DFT results

At the r²SCAN level, CaMnAs2 (Fmm2, #42) shows a magnetic moment of 0.00 μB per formula unit.

According to DFT-LDA, Co2Ag2Cu3 (Cm, #8) (remark: another spin order may be lower) has a net moment per formula unit of 2.94 μB.

According to r²SCAN, MoPd7 (C2/m) has a net moment per formula unit of 0.00 μB.

At the PBE+U level, RbCdCrF6 (Imma) shows a net moment per formula unit of 0.00 μB.

According to GGA-PBEsol, Zr6Cr3CuIr2 (Cmmm, #65) (remark: another spin order may be lower) has a total spin moment per formula unit of 2.11 μB.

At the HSEsol level, CsNa3TiSe4 (P-43m, #215) shows a magnetic moment of 0.00 μB per formula unit.

According to r²SCAN, HgWF6 (R-3) has a total magnetic moment of 0.00 μB per formula unit.

According to r²SCAN, Pd2PtZn3 (Cmmm, #65) has a net moment of 0.00 μB/formula unit.

According to r²SCAN, Zn3GaN3 (P2/m) has a net magnetic moment of 0.00 μB per formula unit.

According to r²SCAN, tetragonal Mo5Si3 has a total magnetic moment of 0.00 μB per formula unit.

At the DFT-LDA level, NbMoCo (P3m1, #156) (remark: another spin order may be lower) shows a magnetic moment of 0.52 μB per formula unit.

At the r²SCAN level, CsSc5Se8 (C2/m, #12) shows a total magnetic moment per formula unit of 0.00 μB.

At the r²SCAN level, RuCoCuGa (P4mm, #99) (remark: another spin order may be lower) shows a total magnetic moment of 2.22 μB per formula unit.

At the r²SCAN level, K3SrSi8 (P6/mmm, #191) shows a magnetic moment of 0.00 μB per formula unit.

At the r2SCAN+rVV10 level, SrNiBN (P4/nmm, #129) shows a net magnetic moment of 0.00 μB/formula unit.

According to HSE, FeSbO4 (F222) has a magnetic moment of 0.00 μB per formula unit.

According to r²SCAN, TiNb3C4 (R-3m) has a magnetic moment of 0.00 μB per formula unit.

At the TM level, Zr4CoPd (P4/mmm, #123) (remark: another spin order may be lower) shows a total spin moment per formula unit of 0.91 μB.

At the r²SCAN level, ThCr2Si2-type GdIr2Si2 shows a net moment per formula unit of 0.00 μB.

At the GGA-PBEsol level, HfMnGe (P-62m, #189) shows a total magnetic moment of 2.07 μB per formula unit.

According to r²SCAN, Na13Nb4O17 (P-1, #2) (remark: the magnetic order is undecided) has a magnetic moment per formula unit of 1.00 μB.

According to r2SCAN+SOC, La2CoNiO6 (R-3, #148) (remark: doubtful: the run may have ended in a false, metastable or unconverged electronic or spin state) has a total spin moment of 2.86 μB/formula unit.

According to MS2, La4Mn3FeSi4 (I-42m) (remark: doubtful; another spin order may be lower) has a net moment of 5.62 μB/formula unit.

According to GGA-PBE, OsSn2 (Fm-3m, #225) has a magnetic moment of 0.00 μB per formula unit.